HSE06 hybrid DFT gives Nb2CrZn (space group P4/mmm) a ΔEf of 0.20 eV/atom.

r2SCAN+rVV10 predicts that amorphous Al55Si30La15 oxynitride with 26% N (remark: a learned potential made the glass; this method failed its lab check; its conductivities tend to be low) has an Allen-Feldman thermal conductivity at 600 K of 1.19 W m-1 K-1.

CAM-B3LYP predicts that CaTiP2O8 (space group C2/m) (biaxial ε∥ = +2.4%, (100) plane) has a computed E_gap of 7.22 eV.

BLYP gives TiTaFeNi (space group F-43m) an electronic density of states near the Fermi level (within about 0.2 eV) of 1.115 states/eV per atom, an average Fermi velocity of 3.043 10⁵ m/s, an electron spin polarization in an energy window around EF of 13.29 % and a highest spin moment of any atom of 0.776 μ_B.

r2SCAN+rVV10 with HSE06 band edges predicts that Pnma Ca2Ge(001) on I4/mmm Nd2O2Te(101) (remark: 4f levels left out) has an Ev(Ca2Ge) - Ev(Nd2O2Te) of 1.89 eV and an Ec(Ca2Ge) - Ec(Nd2O2Te) of 0.41 eV.

PET-MAD-S 1.6 (machine-learned potential) predicts that Ag2CdSiS3Te (space group Cm) has a K0 of 51 GPa.

r2SCAN meta-GGA predicts that LaAu2Zn (space group Pnma) has a 400–700 nm absorption cross section per volume of a sphere in water in the small-particle limit of 21 μm²/μm³ and a 700–1350 nm absorption cross section per volume of a sphere in water in the small-particle limit of 4.6 μm²/μm³.

r2SCAN+U predicts that PbCrReO6 (space group P312) has a magnetization M of 0.00 μB per atom.

r2SCAN+rVV10 predicts that Nb2CTeSe (space group P3m1) has a density of states at the Fermi level of 0.19 per eV per atom.

DFT (PBEsol) predicts that the (10-10) surface of TaCo3Ga2 (space group P-3m1) has a surface energy σ of 2.24 J m-2.

revTPSS gives beta-Ga2O3 (space group C2/m) a ΔEf of -1.88 eV/atom. In experiments on Ga2O3 (C2/m), the formation enthalpy is -1080 kJ/mol (298 K).

r2SCAN+rVV10 predicts that triclinic Nb2Se9(010) on top of monoclinic AlNbO4(001) has a work of separation of 0.419 J m-2, a minimum atom–atom distance between film and substrate of 1.90 Å and an interface dipole (ID) of 1.44 eV.

rVV10 gives C5H5NTe3 (space group P-1) (+1.2% biaxial strain in the (001) plane) an atomic volume of 15.3 Å³ per atom.

r2SCAN+U+rVV10 gives Fe9Si12B3O40NH8 (space group P1) an E_exf of 6.5 meV Å⁻².

HSE06 hybrid DFT gives Rb5AuBi2 (space group R-3m) a computed Eg^dir of 1.08 eV, a computed band gap including spin-orbit coupling of 0.42 eV and a computed lowest direct bandgap including spin-orbit interaction of 0.65 eV.

HSE06 hybrid DFT predicts that FeIn3Ti2O10 (space group P21) has a computed E_gap of 3.56 eV.

r2SCAN meta-GGA gives the vacancy-vacancy pair (V_Hf–V_O) in ferroelectric orthorhombic HfO2 (remark: v_Hf–v_O(-4) may not be converged; v_Hf–v_O(-6) may not be converged) an E(4-/6-) - E_VBM of 4.93 eV.

HSE06 hybrid DFT gives Sc5PS4 (space group Immm) a computed E_gap of 0.00 eV.

DFT (PBEsol) predicts that LiVOsPb (space group F-43m) has a minimum optical phonon frequency ω_min at the Γ point (imaginary modes negative) of 157.7 cm⁻¹.

PBEsol+DMFT predicts that B20 MnSi (space group P213) has a largest local d moment surviving at long times in the paramagnet of 0.803 μ_B, a highest instantaneous on-site magnetic moment of the d electrons of 2.038 μ_B and a quasiparticle mass enhancement of 2.007.

r2SCAN meta-GGA gives the (100) facet of Ti5WZn2 (space group I4/mmm) (9.0-Å-thick slab) a work function of 4.29 eV.

HSE06 hybrid DFT predicts that a N dopant on an O site (N_O) in Au(SeO3)Cl (space group P-1) (atomic position 2i: 0.09, 0.0, 0.68) has an E(0/1-) - E_VBM of 2.30 eV and an E_CBM - E(0/1-) of 0.46 eV.

r2SCAN+rVV10 predicts that Rb2CuBr2Cl2 (space group Cmce) has a phonon cut-off frequency ν_max of 314 cm⁻¹, a maximum ωLO(Γ) of 314 cm⁻¹, an average phonon frequency of 114 cm⁻¹, a θD (from mean phonon frequency) of 218 K, a width of the widest forbidden frequency range between phonon bands of 39 cm⁻¹ and a ZPVE of 21.1 meV per atom.

r2SCAN meta-GGA gives La3Bi13Ti12O48 (space group P1) an average Bader volume per La atom of 17.0 Å³, an average Bader volume per Bi atom of 18.0 Å³, an average Bader volume per Ti atom of 7.0 Å³ and an average Bader volume per O atom of 12.7 Å³.